{"formula": "SrCoMoN3", "sg": "P21/c", "xc": "r²SCAN", "formation enthalpy [eV/atom]": -0.64}
{"formula": "V5SbO15", "sg": "P4/n", "xc": "r2SCAN+rVV10", "formation enthalpy [eV/atom]": -2.29}
{"formula": "Na4Y3MoO8", "sg": "R-3m", "xc": "r2SCAN+U", "formation enthalpy [eV/atom]": -2.81}
{"formula": "Ta2MoWN2", "sg": "P21/m", "case": "2 + 2 superlattice", "xc": "MS2", "remark": "doubtful: it includes the strain energy of another functional's geometry", "formation enthalpy [eV/atom]": -0.78}